Calculated properties

Q: What does DFT-r2SCAN give for NbMnP (Pnma)?
A: The Nb root mean square displacement (1D RMSD) at 298 K is 0.060 Å, the Mn root mean square displacement (1D RMSD) at 298 K is 0.061 Å and the P root mean square displacement (1D RMSD) at 298 K is 0.061 Å.